Computed values

Formula	Symmetry	Method	Result
CuHg2TlSe4	Cm	PET-OMAD-S (machine-learned potential)	cell volume (16 atoms) 429.1 Å³
Ga3Al2P4Sb	R3m	PBEsol	cell volume (hexagonal axes) 653.7 Å³; number of formula units Z 3
NiAs-type MgTe	P6_3/mmc	PET-MAD-S 1.6 (machine-learned potential)	cell volume 105.3 Å³; number of atoms in the cell 4; volume per atom 26.32 Å³
RbTlInCl3	C2/m	r2SCAN+rVV10	cell volume (Z = 4) 760.3 Å³
NaBaAu	P-62m	PBE	cell volume (Z = 3) 293.7 Å³
NaLiAl2O4	R-3m	r2SCAN	cell volume (hexagonal axes) 208.3 Å³; number of formula units Z 3
RuCoIrSi6	Imm2	PBE	cell volume 257.3 Å³; number of formula units Z 2; volume per atom 14.29 Å³
CaTiF6	Fm-3m	TM	cell volume 565.6 Å³; number of atoms in the cell 32
NaYO2	P6_3/mmc	PBE	cell volume (8 atoms) 114.9 Å³
In3Al2Ga2N2As5	Cm	PBEsol	cell volume (28 atoms) 582.5 Å³
SrCuScS3	Cmcm	vdW-DF3-opt2	cell volume (Z = 4) 470.4 Å³
Li4V5O10	P-1	r2SCAN+U	cell volume 179.0 Å³; number of atoms in the cell 19; volume per atom 9.420 Å³
Nb4Ru	R-3m	PET-OMat-S (machine-learned potential)	cell volume (hexagonal axes, Z = 3) 259.5 Å³
UNi8	I4/mmm	r2SCAN	cell volume (Z = 2) 209.5 Å³; volume per atom 11.64 Å³
Rb2USi4O12	P-1	r2SCAN	cell volume 597.4 Å³; number of atoms in the cell 38
Si2TeSe3	Cm	r2SCAN+rVV10	cell volume 360.4 Å³; number of formula units Z 2; volume per atom 30.03 Å³
4H hexagonal Ag	-	PET-OMat-S (machine-learned potential)	cell volume 71.33 Å³; number of atoms in the cell 4
Ca2Sb2O7	Fd-3m	r2SCAN+rVV10	cell volume 1098 Å³; number of formula units Z 8
Ga2AlBSb4	P-42m	SCAN+rVV10	cell volume (Z = 1) 206.0 Å³; volume per atom 25.75 Å³
Hg2SiS4	I-4	MACE-MPA-0 (machine-learned potential)	cell volume (Z = 2) 338.1 Å³
CdBrF	P21/m	r2SCAN+rVV10	cell volume 134.9 Å³; number of atoms in the cell 6
TaAu2Cu	P4mm	PBEsol	cell volume 62.77 Å³; number of formula units Z 1; volume per atom 15.69 Å³
BaCaSe2	P6_3/mmc	HSE06	cell volume 246.8 Å³; number of formula units Z 2; volume per atom 30.85 Å³
Sr4Ru4O11	P1	r2SCAN	cell volume 242.8 Å³; number of atoms in the cell 19; volume per atom 12.78 Å³